First-principles data

r2SCAN predicts that Li2BiIO5 (P-1) has a V/N of 13.5 Å^3/atom.
DD-r²SCANH+SOC predicts that Cu2GaAlO4 (Pmma) has a theoretical smallest direct gap of 3.486 eV.
r2SCAN gives ErMn6Ge6 (P6/mmm) a DOS(E_F) of 0.24 per eV per atom.
r²SCAN+SOC predicts that YFeCuSi2 (I-4m2) has a magnetic anisotropy constant K of 0.056 MJ/m³ and a magnetic anisotropy energy (MAE) of 0.027 meV per magnetic atom.
EAM (force field) predicts that TaW5Mo4 (P4/mmm) ((001) plane strained biaxially by +3%) has a strain energy of 42.95 meV per atom and an average in-plane stress (tensile positive) of 13.82 GPa.
r2SCAN gives Pd5PbSb (P4/mmm) an ω_p of 4.23 eV, an rms electron group velocity at E_F of 5.63 ×10⁵ m/s, a product of electrical resistivity ρ and carrier mean free path λ of 16.6 ×10⁻¹⁶ Ω m², a smallest intraband plasma frequency of 4.05 eV, a maximum plasma frequency of 4.58 eV and a ρλ product along the best axis of 15.8 ×10⁻¹⁶ Ω m².
r²SCAN+SOC gives electrons as charge carriers in ScSiTe3 (P-31m) (remark: The undoped crystal's own electrons and holes change the coefficient by 10 μV/K or more up to 10¹⁸ per cm³ at 600 K and up to 10¹⁹ at 900 K, and the second set's often at heavier doping and lower temperature too. Those values, of which some even have their sign reversed, hang on the gap, and on giving electrons and holes the same relaxation time. r2SCAN usually makes a gap too narrow. HSE06 gives these bands a gap of 0.97 eV) a maximum S²σ/τ at 300 K of 13 ×10¹⁰ W/(m K² s), a maximum S²σ/τ at 600 K of 28 ×10¹⁰ W/(m K² s) and a maximum S²σ/τ at 900 K of 39 ×10¹⁰ W/(m K² s).
r2SCAN gives Sc8Zn (I4/mmm) a first-neighbor distance r(Sc–Sc) of 3.11 Å and a Sc–Zn nearest-neighbor distance of 3.16 Å.
Stillinger-Weber (force field) gives ordered CdS0.6Te0.4 (I-4m2) (uniaxial strain ∥ [001]: -2.25%) a lowest optical-branch frequency at the BZ center (negative for an imaginary mode) of 51.92 1/cm.
r2SCAN gives AgNi3Al4 (P4/mmm) a second-order elastic constant C33 of 204.1 GPa, a second-order elastic constant C44 of 109.6 GPa, a polycrystalline Poisson's ratio ν (Hill average) of 0.310, a longitudinal acoustic velocity (polycrystalline average) of 6.258 km s⁻¹, a speed of sound (shear waves, polycrystal) of 3.285 km s⁻¹ and a Θ_D (elastic) of 468.0 K.
r2SCAN gives ZrZnInAl (Pmmm) a ΔH_f of -0.42 eV atom⁻¹.
r²SCAN+rVV10 with HSE06 band edges predicts that the O_{Cl} defect in C8H20Cl4N2Pb (P21/c) (4e site (0.23, 0.07, 0.15)) (remark: further charges may be stable; By its imaginary polar vibration the perfect crystal would distort at 0 K, and these numbers are for the undistorted form) has a ZPL of the conduction-band-to-defect transition (initial charge state 0) of 2.89 eV, a lattice relaxation energy for electron capture by the 0 charge state of 1.73 eV, a mean energy of the phonons coupled to electron capture by a center of charge 0 of 80 meV, a classical electron capture barrier for charge state 0 of 0.20 eV, a PL peak position for radiative electron capture by the 0 charge state of 1.16 eV and a FWHM at 300 K of the luminescence from electron capture by a centre of charge 0 of 0.92 eV.
HSE06 gives TlPbTeI (R3m) a theoretical electronic band gap of 1.41 eV.
PBEsol predicts that δ-WN (P-6m2) has a longitudinal acoustic velocity (polycrystalline average) of 6.339 km s⁻¹, a speed of sound (shear waves, polycrystal) of 3.373 km s⁻¹ and a Θ_D (elastic) of 519.9 K.
vdW-DF-C09 predicts that a (110)-oriented AgCuAu2Sn2 surface (Cmme) (thickness t = 8.0 Å) has a work function of 4.60 eV.
GW (G0W0 from r²SCAN) predicts that TiGeSi2O8 (Pm) has a theoretical smallest direct gap of 3.560 eV.
r²SCAN+rVV10 gives SnSeS (P63mc) an incompressibility of 34 GPa.
PBEsol predicts that Na3InI2Cl4 (P-1) has a low-frequency dielectric constant of 9.2.
r2SCAN predicts that Ti2Al3 (C2/m) has a λ of 0.646 and an electron mean free path λ (300 K) of 3.252 nm.
r²SCAN+rVV10 gives CsHgAl2Cl8 (R-3) a total magnetic moment per atom of 0.08 Bohr magnetons per atom.
r2SCAN predicts that CuInTiS3 (Cmcm) has a modulus of the indium nuclear quadrupole coupling e²Qq/h of 47.1 MHz, a highest zero-field quadrupole resonance frequency of the In nuclei of 7.85 MHz, a titanium electric field gradient (V_zz) of 2.17 ×10²¹ V/m², an EFG asymmetry parameter η at the Ti site of 0.71, a modulus of the titanium nuclear quadrupole coupling e²Qq/h of 13.0 MHz and a highest zero-field quadrupole resonance frequency of the Ti nuclei of 2.63 MHz.
r2SCAN predicts that the N_{Te}–Cl_{Te} pair in zinc blende ZnTe has a binding energy E_b (isolated defects minus complex) for Cl_{Te}^{+} + N_{Te}^{-} → (Cl_{Te}-N_{Te})^{0} of 0.54 eV.
PBEsol gives Sc3HfTiN5 (R3m) an incompressibility of 241 GPa.
r²SCAN+DMFT at 600 K with a fixed double counting, paramagnetic predicts that Ti2ZnN (Cmcm) has a band gap of the paramagnetic state from DMFT of 0.0 eV, a DMFT mass enhancement of 1.20, a coefficient of the T-linear electronic heat capacity per formula unit in DMFT of 5.3 mJ/(mol K²), a maximum instantaneous local moment along a single axis (DMFT) of 1.61 μ_B and a maximum persistent local magnetic moment along one axis in the paramagnetic state (DMFT) of 0.10 μ_B.
r²SCAN with HSE06 band edges gives the Nb_{Mo} defect in scheelite-type strontium molybdate(VI) (I41/a) (remark: further charges may be stable) a FWHM at 300 K of the luminescence from electron capture by a centre of charge 0 of 0.65 eV.
r²SCAN+U gives SrTiVO5 (C2/c) an effective density of states for holes at T = 300 K of 7e+19 cm⁻³, a VB1–VB2 splitting in the spin channel of the VBM of 0.32 eV and an energy distance to the opposite-spin VBM of 2.58 eV.
BEEF-vdW gives La6RhCo (R-3) a DOS within ~0.2 eV of E_F of 1.216 states/eV per atom.
PET-OMat-S (machine-learned potential) predicts that Pd6FeCoAg4 (I4/mmm) (remark: not the ground state) has an incompressibility of 130 GPa.
r²SCAN+rVV10 gives In2ZrI4Cl2 (C2/m) a m_h* along b of 1.2 m0, a hole effective mass at 12° from the normal to the ab plane of 1.3 m0 and a m_h at 12° to [100] of 2.4 m0.
r²SCAN+SOC predicts that RbTlAu2Se2 (Amm2) has a valence-band spin splitting of 0.00 meV, a magnitude of the conduction-band spin splitting of 150 meV and a spin-splitting coefficient α for conduction electrons of 0.92 eV Å.
r²SCAN+rVV10 gives NiS6F2 (C2/m) a theoretical 1L band gap of 1.80 eV and a theoretical minimum vertical band gap of the free-standing layer of 1.84 eV.
LDA predicts that AgMnInTe3 (Cm) (↑↑ spin arrangement) has a theoretical electronic band gap of 0.00 eV.